Formula & Space group & Case & Theory & Remark & Result & measured \\
\hline
tetragonal YPd4Zn8 & I4/mmm, no. 139 & - & r²SCAN & - & unscreened plasma energy of free electrons 5.53 eV; least unscreened plasma energy over polarisations 4.12 eV; lowest plasmon 12.64 eV; plasmonic quality −ε1/ε2 at 633 nm 1.1; sunlight absorbed by an opaque piece 29 %; daylight through a 10 nm film 40 % & - \\
rhombohedral Zr4CN3 & R-3m, no. 166 & - & r²SCAN & - & volume 12.3 Å³ per atom & - \\
orthorhombic CuCN2 & Cmcm, no. 63 & - & r2SCAN+rVV10 & - & isochoric specific heat at 298 K 0.645 J/(g K) & - \\
spinel CdAl2S4 & Fd-3m & holes & r2SCAN + spin-orbit coupling & - & Seebeck coefficient at 600 K (doping 1e+18 per cm³) 756 μV/K; Seebeck coefficient at 600 K (doping 1e+19 per cm³) 558 μV/K; Seebeck coefficient at 600 K (doping 1e+20 per cm³) 360 μV/K; Seebeck coefficient at 600 K (doping 1e+21 per cm³) 164 μV/K & - \\
cubic NaCaHgBi & F-43m, no. 216 & - & HSE & - & calculated band gap 0.31 eV & - \\
β-Ga2O3 & - & oxygen-tin pair (O_i–Sn_Ga) & r²SCAN & Sn_Ga–O_i(+1) is lower with its parts further apart & binding energy (positive if they attract) (Sn_Ga(+1) + O_i(0) → Sn_Ga–O_i(+1)) -0.06 eV & - \\
Pd4AlSn & Pnma & 119Sn Mössbauer spectrum & r²SCAN & - & isomer shift against CaSnO3 or SnO2 (Sn) 1.64 mm/s; quadrupole splitting (Sn) -1.17 mm/s; field gradient Vzz (Sn) 13.8 ×10²¹ V/m²; field gradient's asymmetry (Sn) 0.35 & - \\
cubic Ca8N4Se & F-43m, no. 216 & - & r2SCAN shifted to the HSE06 gap & - & direct absorption at 589 nm 33 per μm; efficiency of an ideal solar cell 0.5 μm thick by direct absorption 32.6 % & - \\
orthorhombic Sr2PaSe4 & Pbam, no. 55 & - & r2SCAN+rVV10 & - & net moment 0.00 μB per atom & - \\
tetragonal Sr2Cu6P5 (116) & I4/mmm, no. 139 & - & r²SCAN & - & work function 3.78 eV & - \\
wurtzite ZnO & P63mc & +2% uniaxial strain along [11-20], other dimensions held & r²SCAN & - & mean distance to the nearest neighbour 1.984 Å; shortest distance from Zn to its first shell of neighbours 1.984 Å; longest distance from Zn to its first shell of neighbours 1.991 Å & - \\
rhombohedral FeTa3(PO4)6 & R3, no. 146 & - & HSE & - & calculated band gap 4.57 eV & - \\
orthorhombic Y6Ni2Ge & Immm, no. 71 & - & r²SCAN & - & electrons per atom (filled shells, Ge 4p) 3.2; band centre from the Fermi level (filled shells, Ge 4p) -2.41 eV & - \\
hexagonal Zr5CoSb3 (10-11) & P63/mcm, no. 193 & terminated by Zr2Co over Sb & r²SCAN & - & work function 3.62 eV & - \\
C12H12Br2CuN2 & C2/c & - & r2SCAN+rVV10 & - & energy of formation -0.10 eV per atom & - \\
Pt2AuIn & P4/mmm & - & r²SCAN & metallic, and in good metals electrons carry most of the heat & bulk over shear modulus 3.07; longitudinal sound speed 3.97 km/s; transverse sound speed 1.89 km/s; mean sound speed 2.13 km/s; Debye temperature 248 K; minimum lattice thermal conductivity 0.66 W/(m K) & - \\
tetragonal LaPd4As2 & P42/mnm, no. 136 & - & r²SCAN & - & elastic constant (C11) 176 GPa; elastic constant (C12) 114 GPa; elastic constant (C13) 113 GPa; elastic constant (C33) 192 GPa; elastic constant (C44) 52.8 GPa; elastic constant (C66) 50.8 GPa & - \\
hexagonal Ag10In3 & P63/m, no. 176 & - & r²SCAN & - & mean Bader charge (Ag) -0.13 e; mean Bader charge (In) 0.43 e & - \\
tetragonal LaMg2GeSi & I4mm, no. 107 & - & r²SCAN & - & plasma frequency 4.70 eV; rms Fermi velocity 6.53 ×10⁵ m/s; resistivity times mean free path 15.2 ×10⁻¹⁶ Ω m²; lowest plasma frequency 3.28 eV; highest plasma frequency 6.70 eV; resistivity times mean free path along best axis 7.98 ×10⁻¹⁶ Ω m² & - \\
monoclinic Ga3AsTeSe2 & Cm, no. 8 & T/K = 300 & r2SCAN+rVV10 & - & cubic forces at classical thermal displacements percent of harmonic 17; four phonon percent of heat carrying phonons scattering 17; tunnelling percent of conductivity 1 & - \\
cubic LiZrPdGa & F-43m, no. 216 & - & mTASK & - & calculated band gap 1.38 eV & - \\
monoclinic Hf3Au2Ga4 & C2/m, no. 12 & - & r²SCAN & - & plasma frequency 3.65 eV; rms Fermi velocity 4.69 ×10⁵ m/s; resistivity times mean free path 18.6 ×10⁻¹⁶ Ω m²; lowest plasma frequency 2.89 eV; highest plasma frequency 4.70 eV; resistivity times mean free path along best axis 12.6 ×10⁻¹⁶ Ω m² & - \\
monoclinic Mn3FeB16 & P2/m, no. 10 & - & r²SCAN & the magnetic order is undecided & size of the spin polarisation at Fermi level 3 %; lead of parallel spins over the best other order -10 meV per magnetic atom & - \\
LiCuAsO4 & P42/m & - & r2SCAN+U & - & density 3.99 g/cm³ & - \\
orthorhombic ZrAuGaSn & Pmmm, no. 47 & - & r²SCAN & - & colour CIELAB (L*) 79; colour CIELAB (a*) -2; colour CIELAB (b*) -3; colour CIELAB (C*) 3 & - \\
trigonal ordered Ge0.5Si0.5O2 & P3121, no. 152 & - & r²SCAN & - & rms displacement along one axis (O, 0 K) 6.0 pm; rms displacement along one axis (O, 300 K) 10.3 pm; rms displacement along one axis (Si, 0 K) 4.2 pm; rms displacement along one axis (Si, 300 K) 7.5 pm; rms displacement along one axis (Ge, 0 K) 3.7 pm; rms displacement along one axis (Ge, 300 K) 7.5 pm & - \\
trigonal Hf2CoCuSn2 & P3m1, no. 156 & - & r²SCAN & - & states at Fermi level with spin-orbit coupling 0.12 per eV per atom & - \\
rock-salt CaS & Fm-3m & - & r²SCAN & - & energy of formation -2.46 eV per atom & formation enthalpy -476.4 kJ/mol (298 K) \\
Sr2Pd2Cu15 & R-3m & - & r²SCAN & - & interband ε2 (0.5 eV) 85; interband ε2 (0.75 eV) 44; interband ε2 (1 eV) 28; interband ε2 (1.25 eV) 22; interband ε2 (1.5 eV) 19; interband ε2 (2 eV) 13 & - \\
SrTe & P63/mmc & - & r²SCAN & without LO-TO splitting & top optical phonon 165 cm⁻¹ & - \\
orthorhombic SrMgGe (001) & Pnma, no. 62 & terminated by Sr over Ge & r²SCAN & - & outer atoms move out from slab middle (Sr) 0.09 Å & - \\
Cd2As3P & C2 & - & r2SCAN+rVV10 & - & bulk modulus 49 GPa & - \\